Simulation summary

Fe(TeO$_{3}$)F [P2$_{1}$/c, monoclinic] by r²SCAN+U → Cv (T = 50 K) 19.8 J/(mol K), Cv (T = 100 K) 52.2 J/(mol K), Cv (T = 200 K) 96.0 J/(mol K), Cv (T = 298 K) 117.6 J/(mol K), Cv (T = 600 K) 139.8 J/(mol K), Cv (T = 1000 K) 145.8 J/(mol K)
Pr(SO4)Cl [P21/c] by r²SCAN → Cv (T = 50 K) 28.0 J/(mol K), Cv (T = 100 K) 65.8 J/(mol K), Cv (T = 200 K) 102.9 J/(mol K), Cv (T = 298 K) 123.2 J/(mol K), Cv (T = 600 K) 153.3 J/(mol K), Cv (T = 1000 K) 165.9 J/(mol K)
TiNiSi-type MnCoSi by r²SCAN → Cv (T = 50 K) 8.4 J/(mol K), Cv (T = 100 K) 30.6 J/(mol K), Cv (T = 200 K) 55.5 J/(mol K), Cv (T = 298 K) 64.8 J/(mol K), Cv (T = 600 K) 72.0 J/(mol K), Cv (T = 1000 K) 73.8 J/(mol K)
Ca4TbO(BO3)3 [Cm] by r²SCAN → Cv (T = 50 K) 47 J/(mol K), Cv (T = 100 K) 133 J/(mol K), Cv (T = 200 K) 248 J/(mol K), Cv (T = 298 K) 308 J/(mol K), Cv (T = 600 K) 392 J/(mol K), Cv (T = 1000 K) 425 J/(mol K)
rubidium gold fluoride (RbAuF$_{6}$) [R-3, rhombohedral] by r²SCAN → Cv (T = 50 K) 58.4 J/(mol K), Cv (T = 100 K) 99.2 J/(mol K), Cv (T = 200 K) 144.0 J/(mol K), Cv (T = 298 K) 166.4 J/(mol K), Cv (T = 600 K) 188.8 J/(mol K), Cv (T = 1000 K) 196.0 J/(mol K)
BiSnBS$_{4}$ [P2$_{1}$, monoclinic] by r²SCAN+rVV10 → Cv (T = 50 K) 55.3 J/(mol K), Cv (T = 100 K) 95.9 J/(mol K), Cv (T = 200 K) 133.0 J/(mol K), Cv (T = 298 K) 149.1 J/(mol K), Cv (T = 600 K) 165.9 J/(mol K), Cv (T = 1000 K) 171.5 J/(mol K)
rubidium gadolinium fluoride (RbGd$_{3}$F$_{10}$) [P6$_{3}$mc, hexagonal] by r²SCAN → Cv (T = 50 K) 73 J/(mol K), Cv (T = 100 K) 169 J/(mol K), Cv (T = 200 K) 273 J/(mol K), Cv (T = 298 K) 309 J/(mol K), Cv (T = 600 K) 339 J/(mol K), Cv (T = 1000 K) 346 J/(mol K)
LuNbO$_{4}$ (lutetium niobate) [C2/m, monoclinic] by r²SCAN → Cv (T = 50 K) 19.8 J/(mol K), Cv (T = 100 K) 52.2 J/(mol K), Cv (T = 200 K) 94.2 J/(mol K), Cv (T = 298 K) 115.2 J/(mol K), Cv (T = 600 K) 138.6 J/(mol K), Cv (T = 1000 K) 145.2 J/(mol K)